crystal & space group & theory & result \\
\hline
tetragonal Ca1 La2 Ni2 & P4/mbm & r2SCAN & Ca-site V_zz 1.34 ×10²¹ V/m²; quadrupole asymmetry parameter for calcium 0.00; Ca NQCC (absolute value) 1.33 MHz; maximum calcium nuclear quadrupole resonance (NQR) frequency 0.284 MHz; La-site V_zz 7.55 ×10²¹ V/m²; quadrupole asymmetry parameter for lanthanum 0.17 \\
tetragonal O5 P1 V1 & P4/n & r²SCAN+rVV10 & V-site V_zz 1.04 ×10²¹ V/m²; quadrupole asymmetry parameter for vanadium 0.00; V NQCC (absolute value) 1.31 MHz; maximum vanadium nuclear quadrupole resonance (NQR) frequency 0.280 MHz; P-site V_zz 0.97 ×10²¹ V/m²; quadrupole asymmetry parameter for phosphorus 0.00 \\
Li2Mn(AsO4)(CO3) & P21/m & r²SCAN+U & Li-site V_zz -0.134 ×10²¹ V/m²; quadrupole asymmetry parameter for lithium 0.81; Li NQCC (absolute value) 0.130 MHz; maximum lithium nuclear quadrupole resonance (NQR) frequency 0.072 MHz; Mn-site V_zz 2.46 ×10²¹ V/m²; quadrupole asymmetry parameter for manganese 0.17 \\
spinel CuRh2S4 & Fd-3m & r2SCAN & Cu-site V_zz 0.00 ×10²¹ V/m²; Rh-site V_zz -4.79 ×10²¹ V/m²; quadrupole asymmetry parameter for rhodium 0.00; S-site V_zz -0.65 ×10²¹ V/m²; quadrupole asymmetry parameter for sulfur 0.00; S NQCC (absolute value) 1.09 MHz \\
trigonal F6 Hf1 Na1 Rb1 & P-31c & r2SCAN & Rb-site V_zz -1.33 ×10²¹ V/m²; quadrupole asymmetry parameter for rubidium 0.00; Rb NQCC (absolute value) 4.28 MHz; maximum rubidium nuclear quadrupole resonance (NQR) frequency 2.14 MHz; Na-site V_zz 0.42 ×10²¹ V/m²; quadrupole asymmetry parameter for sodium 0.00 \\
rhombohedral As4 P3 S1 Y8 & R-3m & r2SCAN & P-site V_zz 0.52 ×10²¹ V/m²; quadrupole asymmetry parameter for phosphorus 0.61; S-site V_zz -0.39 ×10²¹ V/m²; quadrupole asymmetry parameter for sulfur 0.00; S NQCC (absolute value) 0.652 MHz; maximum sulfur nuclear quadrupole resonance (NQR) frequency 0.326 MHz \\
tetragonal Al1 Os3 Si2 & P4/mmm & r2SCAN & Al-site V_zz 0.40 ×10²¹ V/m²; quadrupole asymmetry parameter for aluminum 0.00; Al NQCC (absolute value) 1.43 MHz; maximum aluminum nuclear quadrupole resonance (NQR) frequency 0.428 MHz; quadrupole asymmetry parameter for silicon 0.00 \\
monoclinic Cu1 H2 O6 Se2 & P2_1/c & r²SCAN+U & Cu-site V_zz -15.4 ×10²¹ V/m²; quadrupole asymmetry parameter for copper 0.05; Cu NQCC (absolute value) 82.2 MHz; maximum copper nuclear quadrupole resonance (NQR) frequency 41.1 MHz; H-site V_zz 2.83 ×10²¹ V/m²; quadrupole asymmetry parameter for hydrogen 0.15 \\
orthorhombic Mg2 Pd1 Sc3 & Cmmm & r2SCAN & Pd-site V_zz -3.75 ×10²¹ V/m²; quadrupole asymmetry parameter for palladium 0.41; Pd NQCC (absolute value) 59.8 MHz; maximum palladium nuclear quadrupole resonance (NQR) frequency 17.4 MHz \\
trigonal Ca1 Cu8 Pd3 & P3m1 & r2SCAN & Ca-site V_zz 0.43 ×10²¹ V/m²; quadrupole asymmetry parameter for calcium 0.00; Ca NQCC (absolute value) 0.424 MHz; maximum calcium nuclear quadrupole resonance (NQR) frequency 0.091 MHz \\
monoclinic Br6 Cs1 Ge2 Na1 & C2/c & r²SCAN+rVV10 & Cs-site V_zz 7.42 ×10²¹ V/m²; quadrupole asymmetry parameter for cesium 0.27; Cs NQCC (absolute value) 0.616 MHz; maximum cesium nuclear quadrupole resonance (NQR) frequency 0.131 MHz; Na-site V_zz -0.96 ×10²¹ V/m²; quadrupole asymmetry parameter for sodium 0.41 \\
cubic Cl6 Na1 Rb2 Sb1 & Fm-3m & r²SCAN+rVV10 & Rb-site V_zz 0.00 ×10²¹ V/m²; Na-site V_zz 0.00 ×10²¹ V/m²; Sb-site V_zz 0.00 ×10²¹ V/m²; Cl-site V_zz 9.40 ×10²¹ V/m²; quadrupole asymmetry parameter for chlorine 0.00; Cl NQCC (absolute value) 18.6 MHz \\
Ag2MnSiSe4 & I-42m & r²SCAN+rVV10 & Si-site V_zz 0.23 ×10²¹ V/m²; quadrupole asymmetry parameter for silicon 0.08; Se-site V_zz 25.4 ×10²¹ V/m²; quadrupole asymmetry parameter for selenium 0.26 \\
orthorhombic Br1 Se2 U1 & Cmcm & r²SCAN+rVV10 & Se-site V_zz 10.0 ×10²¹ V/m²; quadrupole asymmetry parameter for selenium 0.02; Br-site V_zz -13.0 ×10²¹ V/m²; quadrupole asymmetry parameter for bromine 0.04; Br NQCC (absolute value) 96.7 MHz; maximum bromine nuclear quadrupole resonance (NQR) frequency 48.4 MHz \\
tetragonal Pd14 Sc1 Te1 & P4/mmm & r2SCAN & Sc-site V_zz -1.11 ×10²¹ V/m²; quadrupole asymmetry parameter for scandium 0.00; Sc NQCC (absolute value) 5.93 MHz; maximum scandium nuclear quadrupole resonance (NQR) frequency 1.27 MHz; Te-site V_zz -4.79 ×10²¹ V/m²; quadrupole asymmetry parameter for tellurium 0.00 \\
tetragonal Au1 C1 La2 Mn1 & P4/mmm & r2SCAN & La-site V_zz -29.9 ×10²¹ V/m²; quadrupole asymmetry parameter for lanthanum 0.00; La NQCC (absolute value) 149 MHz; maximum lanthanum nuclear quadrupole resonance (NQR) frequency 31.9 MHz; Mn-site V_zz -19.5 ×10²¹ V/m²; quadrupole asymmetry parameter for manganese 0.00 \\
monoclinic Ag1 In3 La3 & C2/m & r2SCAN & Ag-site V_zz 6.40 ×10²¹ V/m²; quadrupole asymmetry parameter for silver 0.15 \\
C14H11ClN4O2S & P-1 & r²SCAN+rVV10 & S-site V_zz 6.11 ×10²¹ V/m²; quadrupole asymmetry parameter for sulfur 0.31; S NQCC (absolute value) 10.3 MHz; maximum sulfur nuclear quadrupole resonance (NQR) frequency 5.21 MHz; Cl-site V_zz 35.5 ×10²¹ V/m²; quadrupole asymmetry parameter for chlorine 0.15 \\
monoclinic Ag1 Au3 Y1 & P2_1/m & r2SCAN & Y-site V_zz -0.54 ×10²¹ V/m²; quadrupole asymmetry parameter for yttrium 0.80; Ag-site V_zz -1.86 ×10²¹ V/m² \\
orthorhombic Au1 C1 Sb1 Sc4 & Cmcm & r2SCAN & C-site V_zz 0.60 ×10²¹ V/m²; quadrupole asymmetry parameter for carbon 0.45; Sb-site V_zz -8.36 ×10²¹ V/m²; quadrupole asymmetry parameter for antimony 0.03; Sb NQCC (absolute value) 110 MHz; maximum antimony nuclear quadrupole resonance (NQR) frequency 32.9 MHz \\
rhombohedral Cs1 K1 O3 Sn2 & R-3m & r²SCAN+rVV10 & Cs-site V_zz -17.2 ×10²¹ V/m²; quadrupole asymmetry parameter for cesium 0.00; Cs NQCC (absolute value) 1.43 MHz; maximum cesium nuclear quadrupole resonance (NQR) frequency 0.306 MHz; K-site V_zz 3.28 ×10²¹ V/m²; quadrupole asymmetry parameter for potassium 0.00 \\
orthorhombic Au3 La2 Sn1 & Pmm2 & r2SCAN & Sn-site V_zz 14.1 ×10²¹ V/m²; quadrupole asymmetry parameter for tin 0.33 \\
tetragonal Ag1 Br1 Cl6 Rb2 & I4/mmm & r²SCAN+rVV10 & Rb-site V_zz 1.08 ×10²¹ V/m²; quadrupole asymmetry parameter for rubidium 0.00; Rb NQCC (absolute value) 3.49 MHz; maximum rubidium nuclear quadrupole resonance (NQR) frequency 1.75 MHz; Ag-site V_zz -10.2 ×10²¹ V/m²; quadrupole asymmetry parameter for silver 0.00 \\
orthorhombic Cu4 Ge4 Hf1 Y2 & Immm & r2SCAN & Cu-site V_zz -2.20 ×10²¹ V/m²; quadrupole asymmetry parameter for copper 0.26; Cu NQCC (absolute value) 11.7 MHz; maximum copper nuclear quadrupole resonance (NQR) frequency 5.93 MHz \\
BaPdAu2 & R-3m & r2SCAN & Ba-site V_zz -11.8 ×10²¹ V/m²; quadrupole asymmetry parameter for barium 0.00; Ba NQCC (absolute value) 67.3 MHz; maximum barium nuclear quadrupole resonance (NQR) frequency 33.6 MHz; Pd-site V_zz 7.80 ×10²¹ V/m²; quadrupole asymmetry parameter for palladium 0.00 \\
tetragonal Rb2TeBr6 & - & r²SCAN+rVV10 & Rb-site V_zz -0.92 ×10²¹ V/m²; quadrupole asymmetry parameter for rubidium 0.00; Rb NQCC (absolute value) 2.98 MHz; maximum rubidium nuclear quadrupole resonance (NQR) frequency 1.49 MHz; Te-site V_zz 1.11 ×10²¹ V/m²; quadrupole asymmetry parameter for tellurium 0.00 \\
tetragonal Ba2 Ga4 Pt3 Zn1 & P-4m2 & r2SCAN & Ba-site V_zz 2.26 ×10²¹ V/m²; quadrupole asymmetry parameter for barium 0.10; Ba NQCC (absolute value) 12.9 MHz; maximum barium nuclear quadrupole resonance (NQR) frequency 6.46 MHz; Zn-site V_zz 0.52 ×10²¹ V/m²; quadrupole asymmetry parameter for zinc 0.00 \\
orthorhombic Hf2 N1 Pt1 & Cmcm & r2SCAN & N-site V_zz 0.66 ×10²¹ V/m²; quadrupole asymmetry parameter for nitrogen 0.05; N NQCC (absolute value) 0.328 MHz; maximum nitrogen nuclear quadrupole resonance (NQR) frequency 0.250 MHz \\
orthorhombic Ba2 Fe1 S3 & Pnma & r²SCAN+rVV10 & Fe-site V_zz -12.5 ×10²¹ V/m²; quadrupole asymmetry parameter for iron 0.18 \\
tetragonal Co2 Cu1 Ta1 & P4/mmm & r2SCAN & Ta-site V_zz -0.40 ×10²¹ V/m²; quadrupole asymmetry parameter for tantalum 0.00; Ta NQCC (absolute value) 30.9 MHz; maximum tantalum nuclear quadrupole resonance (NQR) frequency 6.62 MHz; Co-site V_zz -2.89 ×10²¹ V/m²; quadrupole asymmetry parameter for cobalt 0.30 \\
triclinic Cs1 Fe2 I8 Mg1 & P1 & r²SCAN+U+rVV10 & Cs-site V_zz 1.40 ×10²¹ V/m²; quadrupole asymmetry parameter for cesium 0.17; Cs NQCC (absolute value) 0.116 MHz; maximum cesium nuclear quadrupole resonance (NQR) frequency 0.025 MHz; Mg-site V_zz 0.31 ×10²¹ V/m²; quadrupole asymmetry parameter for magnesium 0.26 \\
monoclinic Ce2 Li1 O6 Ti1 & P2_1/c & r²SCAN+U & Li-site V_zz -0.061 ×10²¹ V/m²; quadrupole asymmetry parameter for lithium 0.24; Li NQCC (absolute value) 0.059 MHz; maximum lithium nuclear quadrupole resonance (NQR) frequency 0.030 MHz; Ti-site V_zz 1.58 ×10²¹ V/m²; quadrupole asymmetry parameter for titanium 0.96 \\